orthorhombic beryllium silicon nitride (Pna2₁); AFQMC on cohesion (against r2SCAN); change in cohesive energy on going from DFT to auxiliary-field QMC: 0.01 eV atom⁻¹
YAlCO (P63mc); AFQMC on cohesion (against r2SCAN); change in cohesive energy on going from DFT to auxiliary-field QMC: 0.05 eV atom⁻¹
KTl₂ScF₆ (Fm3̄m); AFQMC on cohesion (against r2SCAN); change in cohesive energy on going from DFT to auxiliary-field QMC: 0.02 eV atom⁻¹